Task: estimate the DFT-PBE result for cubic AgSr4Li3 [#229].
Answer: unit cell volume 561.8 Å³ and number of atoms in the cell 16